{"compound": "rhombohedral Ga₇P₂As₃Sb₂", "space_group": "R3m", "method": "PET-MAD-S 1.6 (machine-learned potential)", "unit cell volume (hexagonal axes) [Å³]": 995.6, "number of atoms in the cell": 42}
{"compound": "tetragonal ZrTiHf₂N₄", "space_group": "I4̄m2", "method": "DFT-PBEsol", "unit cell volume [Å³]": 177.1, "number of formula units Z": 2, "volume per atom [Å³]": 11.07}
{"compound": "trigonal ZrHfN", "space_group": "P3m1", "method": "DFT-r2SCAN", "unit cell volume [Å³]": 47.82, "number of atoms in the cell": 3, "volume per atom [Å³]": 15.94}
{"compound": "rhombohedral HgCd₆Se₃Te₄", "space_group": "R3m", "method": "HSEsol", "unit cell volume (hexagonal axes, 42 atoms) [Å³]": 1315}
{"compound": "hexagonal cesium nickel fluoride", "method": "DFT-PBE", "unit cell volume (10 atoms) [Å³]": 187.0, "volume per atom [Å³]": 18.70}
{"compound": "tetragonal YSrO₂I", "space_group": "I4mm", "method": "DFT-HSE06", "unit cell volume [Å³]": 228.4, "number of atoms in the cell": 10}
{"compound": "orthorhombic Pd₂CaAs₂P₂", "space_group": "Immm", "method": "BEEF-vdW", "unit cell volume (Z = 2) [Å³]": 304.2, "volume per atom [Å³]": 21.73}
{"compound": "orthorhombic InCu₅Ca₁₂", "space_group": "Immm", "method": "DFT-r2SCAN", "unit cell volume (36 atoms) [Å³]": 1054}
{"compound": "cubic perovskite rubidium magnesium hydride", "method": "PET-MAD-S 1.6 (machine-learned potential)", "unit cell volume (5 atoms) [Å³]": 68.23}
{"compound": "triclinic Al₃BNAs₃", "space_group": "P1", "method": "PET-OMat-S (machine-learned potential)", "unit cell volume (8 atoms) [Å³]": 141.1, "volume per atom [Å³]": 17.63}
{"compound": "monoclinic Cu₂K₂GeS₄", "space_group": "P2/c", "method": "DFT-r2SCAN", "unit cell volume (18 atoms) [Å³]": 387.2}
{"compound": "GaNiFe₂ inverse Heusler alloy", "method": "DFT-PBEsol", "unit cell volume (Z = 4) [Å³]": 182.1}
{"compound": "ZnAl2ZrN4", "space_group": "P63mc", "method": "DFT-r2SCAN", "unit cell volume [Å³]": 181.8, "number of formula units Z": 2, "volume per atom [Å³]": 11.36}
{"compound": "LiYRh3Ir", "space_group": "R3m", "method": "DFT-r2SCAN", "unit cell volume (hexagonal axes) [Å³]": 298.8, "number of formula units Z": 3}
{"compound": "tetragonal VNbGa₄P₂O₁₆", "space_group": "I4̄", "method": "DFT-HSE06", "unit cell volume [Å³]": 870.8, "number of atoms in the cell": 48, "volume per atom [Å³]": 18.14}
{"compound": "KBC", "space_group": "P63/mmc", "method": "SCAN", "unit cell volume [Å³]": 68.88, "number of formula units Z": 2}
{"compound": "orthorhombic TiZr₂SiO₈", "space_group": "Cmmm", "method": "SevenNet-l3i5 (machine-learned potential)", "unit cell volume [Å³]": 270.7, "number of formula units Z": 2, "volume per atom [Å³]": 11.28}
{"compound": "tetragonal Zn₄RuLa₂", "space_group": "P4/nmm", "method": "DFT-r2SCAN", "unit cell volume [Å³]": 278.7, "number of atoms in the cell": 14}
{"compound": "orthorhombic InAlAsSb", "space_group": "Pmm2", "method": "MACE-MPA-0 (machine-learned potential)", "unit cell volume [Å³]": 117.7, "number of atoms in the cell": 4, "volume per atom [Å³]": 29.44}
{"compound": "cubic Ir₃CoHf₄Sb₄", "space_group": "P4̄3m", "method": "DFT (LDA)", "unit cell volume [Å³]": 232.9, "number of formula units Z": 1}
{"compound": "monoclinic Sn₂Ge₃Si₇", "space_group": "Cm", "method": "DFT (LDA)", "unit cell volume (Z = 2) [Å³]": 526.3}
{"compound": "Sc2CoGa", "space_group": "P4/mmm", "method": "MACE-MPA-0 (machine-learned potential)", "unit cell volume (Z = 1) [Å³]": 68.00}
{"compound": "monoclinic Ga₃InO₆", "space_group": "Cm", "method": "DFT-PBE", "unit cell volume [Å³]": 237.7, "number of formula units Z": 2, "volume per atom [Å³]": 11.88}
{"compound": "tetragonal CuTlTe", "space_group": "P4/nmm", "method": "r2SCAN+rVV10", "unit cell volume [Å³]": 155.2, "number of atoms in the cell": 6}